Crystal & Symmetry & Functional & O quadrupolar coupling magnitude [MHz] & Highest zero-field quadrupole resonance frequency of the O nuclei [MHz] \\
\hline
Cs4OsO4 & I4/m, #87 & r2SCAN & 1.22 & 0.323 \\